Task: estimate the DFT-r2SCAN result for Cs3Mn2InBr9 (space group #164).
Answer: width of the magnon spectrum 29 meV

Q: What does DFT-r2SCAN give for Ti2PdAuAl2 (space group #187)?
A: The width of the magnon spectrum is 291 meV.